{"compound": "Cu2AuSb", "space_group": "#216", "method": "DFT (PBEsol)", "unit cell volume (16 atoms) [Å³]": 261.1}
{"compound": "MoRh2Si", "space_group": "#123", "method": "r2SCAN+SOC", "unit cell volume (4 atoms) [Å³]": 54.17}
{"compound": "Th(TeO3)2", "space_group": "#14", "method": "r2SCAN+rVV10", "unit cell volume [Å³]": 568.8, "number of atoms in the cell": 36}
{"compound": "Mg2Ni3O8", "space_group": "#12", "method": "DFT (PBEsol)", "unit cell volume (26 atoms) [Å³]": 251.0}
{"compound": "GaAl2As3", "space_group": "Cc", "method": "HSE06 hybrid DFT", "unit cell volume [Å³]": 550.3, "number of atoms in the cell": 24, "volume per atom [Å³]": 22.93}
{"compound": "C14N2H6TeSe", "space_group": "#1", "method": "r2SCAN+D3(BJ)", "unit cell volume (Z = 1) [Å³]": 289.7}
{"compound": "Mn5Fe2Co7", "space_group": "P4/mmm", "method": "MEAM (force field)", "unit cell volume [Å³]": 160.4, "number of atoms in the cell": 14, "volume per atom [Å³]": 11.46}
{"compound": "LiSbO3", "space_group": "R-3", "method": "r2SCAN+D4", "unit cell volume (hexagonal axes) [Å³]": 332.2, "number of atoms in the cell": 30}
{"compound": "rhombohedral Sb2Se3", "method": "PBE+D3", "unit cell volume (hexagonal axes) [Å³]": 410.2, "number of formula units Z": 3}
{"compound": "TiTaC2", "space_group": "#131", "method": "r2SCAN meta-GGA", "unit cell volume (Z = 4) [Å³]": 170.4}
{"compound": "Sc2SbTe", "space_group": "#160", "method": "r2SCAN+rVV10", "unit cell volume (hexagonal axes) [Å³]": 305.4, "number of atoms in the cell": 12, "volume per atom [Å³]": 25.45}
{"compound": "RbMnGaF6", "space_group": "Imma", "method": "PBE+U", "unit cell volume [Å³]": 596.5, "number of formula units Z": 4}
{"compound": "Mg2Cd2HgSeTe4", "space_group": "C2", "method": "r2SCAN meta-GGA", "unit cell volume (20 atoms) [Å³]": 662.8, "volume per atom [Å³]": 33.14}
{"compound": "Rb3Te2Se", "space_group": "P3", "method": "DFT (PBEsol)", "unit cell volume (12 atoms) [Å³]": 509.8, "volume per atom [Å³]": 42.48}
{"compound": "1T-HfSe2", "space_group": "P-3m1", "method": "PBE+D3(BJ)", "unit cell volume [Å³]": 72.87, "number of formula units Z": 1}
{"compound": "NiCuIn", "space_group": "#194", "method": "DFT (PBEsol)", "unit cell volume (Z = 2) [Å³]": 84.66, "volume per atom [Å³]": 14.11}